r2SCAN-L run on Pd3Al (Immm) finished: density of states within about 0.4 eV of the Fermi level = 0.553 states/eV per atom
r2SCAN with HSE06 band edges run on CdZnTe2(110)–Zr6FeAl2 interface (remark: this method failed its lab check) finished: electron barrier = 0.13 eV, hole barrier = 1.35 eV
DFT-r2SCAN run on SrMgAu2In2 intermetallic (P-3m1) finished: lowest optical phonon at the zone centre (negative if imaginary) = 43.58 cm⁻¹
r2SCAN+rVV10 run on Y2Sc3Sb2 (C2/m) finished: states at the Fermi level per eV per atom of its element (Y 4d) = 0.64, states at the Fermi level per eV per atom of its element (Sc 3d) = 0.74, states at the Fermi level per eV per atom of its element (Sb 5s) = 0.010, states at the Fermi level per eV per atom of its element (Sb 5p) = 0.054
DFT-r2SCAN run on Y4CoGa intermetallic (C2/c) finished: largest spin moment within a sphere = 1.20 μB
DFT-r2SCAN run on Sc3Pd2Zn9 intermetallic (Immm) finished: colour CIELAB (L*) = 82, colour CIELAB (a*) = 1, colour CIELAB (b*) = 12, colour CIELAB (C*) = 12
HSE06+SOC run on spodiosite-type Ca2(PO4)Cl, holes finished: highest power factor over relaxation time (300 K) = 20 ×10¹⁰ W/(m K² s), highest power factor over relaxation time (600 K) = 32 ×10¹⁰ W/(m K² s), highest power factor over relaxation time (900 K) = 38 ×10¹⁰ W/(m K² s)
r2SCAN with HSE06 band edges run on B20 ruthenium monosilicide, substitutional antimony impurity at the silicon site (remark: further charges may be stable) finished: transition level above valence band (+1/0) = 0.65 eV, transition level below conduction band (+1/0) = 0.10 eV
r2SCAN+rVV10 run on Fm-3m RbBr(100) on Pna21 BeSiN2(010) finished: work of separation = 0.639 J/m², shortest distance across = 2.57 Å, interface dipole = -2.50 eV
DFT-PBEsol run on PdZnIn4 (P4/mmm) finished: volume = 22.0 Å³/atom
r2SCAN shifted to the HSE06 gap run on K3Li2PdF9 (P-3m1) finished: onset of direct absorption at 1 per μm = 3.78 eV, calculated onset above band gap = 0.34 eV, onset of direct absorption at 10 per μm = 4.15 eV, direct absorption at 589 nm = 0.00 per μm, efficiency of an ideal solar cell 0.5 μm thick by direct absorption = 0.4 %
DFT-r2SCAN run on Li2Cu2ZrSe4 (C2/m) finished: bulk modulus = 47 GPa